First-principles data

Calculations on cubic RuAl(110)/orthorhombic GeSe(100) with r2SCAN+rVV10 with HSE06 band edges (remark: this method failed a lab check: a barrier's change between two metals on one substrate) yield an n-SBH of 0.435 eV and a p-SBH of 0.897 eV. With DFT-PBEsol, we obtain for Cs1 H1 Sn1 (P21/m) a lowest optical phonon frequency at Γ (imaginary shown as negative) of 48.83 cm-1. With Boltzmann equation in PET-OMat, on a structure that the potential relaxed and DFT didn't, with Na's mass set to 107.9, we obtain for Fe1 Na1 O2 (R-3m) (temperature: 300, mass of: Na, mass: 107.9) a wave-like tunneling fraction of κ_L at 300 K from the Boltzmann transport equation with a machine learning potential and one element's atomic mass altered of 2.41 %, a relative contribution of four-phonon processes to the scattering of heat-carrying modes at 300 K, from the Boltzmann transport equation with a machine-learned potential and one element's atomic mass modified of 12.1 %, a mean free path above which phonons carry half of the heat at 300 K (Boltzmann transport equation, machine-learned potential, altered mass for one element) of 22.6 nm, an a-axis phonon thermal conductivity κ_ph at T = 300 K (Boltzmann transport, machine-learned force field, one element's mass artificially changed) of 9.75 W/(m·K), a MLIP-based phonon thermal conductivity in the b direction at 300 K from Boltzmann transport theory with one element's mass artificially altered of 9.75 W/(m·K) and a c-axis lattice thermal conductivity κ_l at T = 300 K from Boltzmann transport with a machine-learning force field (MLFF) and a modified mass for one atomic species of 7.40 W/(m·K). Calculations on Al10 Fe2 La1 (Cmcm) with DFT-r2SCAN yield a principal component of the electric field gradient at the lanthanum site of -1.44 ×10²¹ V/m², an asymmetry parameter η of the La EFG tensor of 0.50, a La quadrupolar coupling constant C_Q (absolute value) of 7.19 MHz, a position of the highest-frequency peak in the lanthanum NQR spectrum of 1.50 MHz, a principal component of the electric field gradient at the iron site of 1.57 ×10²¹ V/m² and an asymmetry parameter η of the Fe EFG tensor of 0.05. Calculations on Fe5 Ir1 Pt4 (Pmmm) with DFT-r2SCAN yield a N(E_F) with SOC of 0.41 per eV per atom and a cohesive energy with SOC of 5.29 eV atom⁻¹. Calculations on an ultrathin sheet of Mo3 Se4 Te4 W1 (Cm) (1 layer) with HLE16 yield a calculated smallest direct gap of 1.245 eV. With r2SCANh, we obtain for Ge15 O32 Pb1 (C2) a cell volume per atom of 9.3 Å³ per atom. Calculations on Al2 Ge1 Ru2 (P-3m1) with MACE-MPA-0 (machine-learned potential) yield a lowest optical phonon frequency at Γ (imaginary shown as negative) of 101.3 cm-1. With HSE06, as a correction to r2SCAN+rVV10, we obtain for the (001) surface of Rb2HgCl2F2 (I4/mmm) a surface ionization energy I from DFT-HSE06 of 7.03 eV and a depth of the HSE06 conduction band minimum below the vacuum level of 3.43 eV. Calculations on zinc-blende InSb (F-43m) (-1% uniaxial strain along [110]) with DFT-r2SCAN yield a lowest optical phonon frequency at Γ (imaginary shown as negative) of 174.2 cm-1, an orientation-averaged phonon thermal conductivity at 300 K of 16.20 W/(m·K) and a κ_l,avg (300 K, no isotope scattering) of 16.31 W/(m·K). Experiment gives unstrained InSb (F-43m) a thermal conductivity of 0.18 W/(cm K), or 18 W/(m K) (300 K). Calculations on Cu1 Ga1 S1 Se1 (I212121) with DFT-r2SCAN yield a cell volume per atom of 20.1 Å³ per atom. Calculations on As3 C1 Te3 Y8 (R-3m) with r2SCAN+rVV10 yield a σ_abs/V for a small spherical nanoparticle in water at λ = 400–700 nm of 12 μm²/μm³ and a σ_abs/V for a small spherical nanoparticle in water at λ = 700–1350 nm of 13 μm²/μm³. With DFT-r2SCAN, we obtain for Fe4Rh2GaSi (P-4m2) an Im ε_inter at ħω = 3 eV of 19 and an Im ε_inter at ħω = 5 eV of 8.8. With DFT-PBEsol, we obtain for F6 Mg1 Ti1 (C2/m) a cell volume per atom of 14.3 Å³ per atom. Calculations on CsCuS4 (P212121) with r2SCAN + SOC (remark: The holes are so heavy that they may hop rather than move in bands, which the calculation assumes) yield an intrinsic a-axis conductivity per unit relaxation time (σ_a/τ) at T = 900 K of 0.00027 ×10¹⁸ per Ω m s, an intrinsic σ/τ along b at 900 K of 1.3e-05 ×10¹⁸ per Ω m s and a conductivity-to-relaxation-time ratio (undoped, c direction, 900 K) of 4.8e-06 ×10¹⁸ per Ω m s. Calculations on Li interstitial migration in wurtzite BeO (P63mc) (1+ charge state) with DFT-r2SCAN yield an E_mig within the (0 0 1) plane of 1.39 eV and an upper-bound migration barrier for 3D percolation of 1.57 eV. Calculations on C15H11NO2S (P-1) with r2SCAN+rVV10 yield an enthalpy of formation of -0.11 eV atom⁻¹. Calculations on B2 Cu1 O16 S4 (P-1) with DFT-r2SCAN yield a mean on-site force constant Φ_ii of Cu of 197 N/m, a mean on-site force constant Φ_ii of B of 470 N/m, a mean on-site force constant Φ_ii of S of 1263 N/m and a mean on-site force constant Φ_ii of O of 418 N/m. Calculations on AgAuAl (I4mm) with DFT-r2SCAN yield an Ag 4d orbital occupancy per atom of 9.8, an occupied Ag 4d band center relative to the Fermi level of -5.49 eV, an Au 5d orbital occupancy per atom of 9.6, an occupied Au 5d band center relative to the Fermi level of -5.42 eV, an Al 3p orbital occupancy per atom of 2.5 and an occupied Al 3p band center relative to the Fermi level of -4.37 eV. Calculations on ordered WS1.5Te0.5 (Pm) with rVV10 yield a frequency of the highest optical mode at Γ in the computed cell of 391.1 cm-1. Calculations on CaHfPd6 (P4/mmm) with DFT-r2SCAN yield a σ_abs/V for a small spherical nanoparticle in water at λ = 400–700 nm of 10 μm²/μm³ and a σ_abs/V for a small spherical nanoparticle in water at λ = 700–1350 nm of 4.9 μm²/μm³. With DFT-r2SCAN, we obtain for a small hole polaron in Ga4 O8 Si1 (C2/m) a polaron binding energy of 0.70 eV, a level position above the VBM of 2.00 eV, a structural distortion energy ΔE_dist of 1.30 eV and a hopping energy barrier E_hop of 0.12 eV. Calculations on InAsO4 (Cmmm) with DFT (LDA) yield a lowest optical phonon frequency at Γ (imaginary shown as negative) of 63.00 cm-1. With DFT-r2SCAN, we obtain for BaNiZnGa2 (P4/mmm) an elastic tensor component C11 of 156 GPa, an elastic tensor component C12 of 21.8 GPa, an elastic tensor component C13 of 19.5 GPa, an elastic tensor component C33 of 147 GPa, an elastic tensor component C44 of 24.7 GPa and an elastic tensor component C66 of 27.4 GPa. Calculations on Au2 Pr1 Si2 (I4/mmm) with DFT-r2SCAN yield a root-mean-square displacement of praseodymium along the c axis at 298 K of 0.079 angstrom, a root mean square atomic displacement (Pr, ⊥ c, 298 K) of 0.079 angstrom, a root-mean-square displacement of gold along the c axis at 298 K of 0.101 angstrom, a root mean square atomic displacement (Au, ⊥ c, 298 K) of 0.096 angstrom, a root-mean-square displacement of silicon along the c axis at 298 K of 0.078 angstrom and a root mean square atomic displacement (Si, ⊥ c, 298 K) of 0.086 angstrom. Calculations on the Cu2 Hg1 S2 Se2 Sn1 (110) surface (C2) (S termination above Cu) with DFT-r2SCAN yield an electron work function of 6.06 eV. Calculations on La2 Ni2 O5 (C2/c) with r2SCAN+U yield a √⟨u²⟩ per Cartesian component for La at 0 K of 0.034 angstrom, a √⟨u²⟩ per Cartesian component for Ni at 0 K of 0.038 angstrom and a √⟨u²⟩ per Cartesian component for O at 0 K of 0.060 angstrom. Calculations on Ag1 Au1 Ga1 (P-6m2) with DFT-r2SCAN yield an Im ε_inter at ħω = 3 eV of 9.1 and an Im ε_inter at ħω = 5 eV of 4.0. With r2SCAN+rVV10, we obtain for the C2H8Cl2CuN4 (100) surface (C2/c) (H termination above H, C, H, H and H) a surface formation energy of 0.18 J/m^2. Calculations on the random-alloy phase of GaxAs1−xP (x = 0.867) (F-43m) with DFT-HSE06 (remark: The cell didn't keep the structure that is given, since it was strained by 5%, so its values are those of a distorted form) yield a calculated band gap of 0.92 eV. Calculations on CsCu2IBrCl (P21/m) with r2SCAN+rVV10 yield a Br 4p orbital occupancy per atom of 5.7, a barycentre of the filled part of the Br 4p band referenced to the valence band edge E_v of -3.08 eV, a Cl 3p orbital occupancy per atom of 5.7 and a barycentre of the filled part of the Cl 3p band referenced to the valence band edge E_v of -3.79 eV. Calculations on Cu1 Pd5 Y6 (Cmmm) with DFT-r2SCAN yield a 450 nm reflectance of 33 %, a 550 nm reflectance of 47 %, a 633 nm reflectance of 58 % and a 650 nm reflectance of 58 %.